Computed values

[r2SCAN with HSE06 band edges] CaMgB14 [Imma], C on B's site, site 8h at 0 0.14 0.38, in the growth that favours it most: formation energy (EF = Eg/2) = 1.32 eV
[HSE06+SOC] CdGa₄As₄Se [R3m, rhombohedral]: intrinsic electrical conductivity divided by the relaxation time at 600 K = 0.00010 ×10¹⁸ per Ω m s, intrinsic electrical conductivity divided by the relaxation time at 900 K = 0.0058 ×10¹⁸ per Ω m s
[r²SCAN] AuSc₆S₄ [Cmcm, orthorhombic]: modulus of elasticity in shear = 53.8 GPa, elastic modulus (E) = 137 GPa, Poisson's ratio ν = 0.27, calculated density = 4.75 g/cm^3, modulus of hydrostatic compression = 99.8 GPa, universal anisotropy = 0.41
[r2SCAN+rVV10] Ag5GeTe6 [C2/m]: plasma frequency ωp = 4.17 eV, √⟨v_F²⟩ = 5.77 ×10⁵ m/s, product of electrical resistivity ρ and carrier mean free path λ = 17.4 ×10⁻¹⁶ Ω m², ħω_p,min = 4.02 eV, ωp,max = 4.41 eV, electrical resistivity times electron mean free path (ρ·λ) for transport along the best axis = 15.9 ×10⁻¹⁶ Ω m²
[BLYP] Fe₂CoPdNi₂, slab model of the (100) surface, approximately 11 Å thick, indexed in the unit cell of the ordered structure: magnetic moment per atom = 1.5 μB per atom
[r2SCAN+rVV10 shifted to the HSE06 gap] Cs3Sr2PbBr9 [P-3m1]: refractive index in the long-wavelength limit = 1.76, clamped-ion dielectric permittivity ε(∞) = 3.10, index of refraction n for 589 nm light = 1.80, birefringence in the long-wavelength limit = 0.001, 589 nm birefringence = 0.001, V-number = 26
[r²SCAN] BaAg₈In₄ [I4/mmm, tetragonal]: reflectance at 450 nm = 68 %, reflectance at 550 nm = 70 %, reflectance at 633 nm = 75 %, reflectance at 650 nm = 76 %
[r2SCAN+rVV10] non-crystalline GaSiSbS (atomic ratio Ga:Si:Sb:S = 13:7:50:30) (remark: a learned potential made the glass; the alloy has partly unmixed): mass density (ρ) = 4.78 g/cm^3
[r2SCAN+rVV10] La8As3PTe4 [R-3m]: occupied As 4p band centre relative to EF = -2.59 eV, 3p-projected electron count per P site in the occupied bands = 3.8, occupied P 3p band centre relative to EF = -2.67 eV, 5s-projected electron count per Te site in the occupied bands = 1.6, occupied Te 5s band centre relative to EF = -11.88 eV, 5p-projected electron count per Te site in the occupied bands = 4.4
[HSE06] HfAuCu4 [F-43m]: min. optical phonon freq. at Γ (imag. as negative) = 97.90 cm-1
[evGW0@r2SCAN] BeZn₄Se₄Te [Imm2, orthorhombic]: calculated minimum direct band gap = 2.633 eV
[LDA] Mg₂RuSn [P6₃/mmc, hexagonal] (remark: doubtful: the average over energy may be far from the value at the Fermi level itself, and can even change the other way): electronic DOS in a window of about ±0.4 eV centered on the Fermi energy = 0.605 states/eV per atom
[r2SCAN+SOC] Hf2Se3S [P-3m1] (remark: The undoped crystal's own electrons and holes change the coefficient by 10 μV/K or more up to 10¹⁹ per cm³ at 900 K, and the second set's often at heavier doping and lower temperature too. Those values hang on the gap, and on giving electrons and holes the same relaxation time. r2SCAN usually makes a gap too narrow. HSE06 gives these bands a gap of 1.05 eV): Seebeck coefficient along a at zero doping and T = 600 K = 36 uV/K, Seebeck coefficient along a at zero doping and T = 900 K = -16 uV/K, intrinsic Seebeck coefficient along the c axis at 600 K = 420 uV/K, intrinsic Seebeck coefficient along the c axis at 900 K = 376 uV/K
[r²SCAN] Ni₂PdPtTe₆ [R3, rhombohedral]: (ρλ)_max (worst transport axis) = 27.9 ×10⁻¹⁶ Ω m², spin polarization of the current = 6 %
[r²SCAN] PbSc₂GeO₆ [R3, rhombohedral], in the PbSc₂SnO₆ lattice: min. optical phonon freq. at Γ (imag. as negative) = 59.36 cm-1
[HSE06+SOC] WSeS [P3̄m1, trigonal]: ni at 600 K = 7e+15 per cm³, ni at 900 K = 2.6e+17 per cm³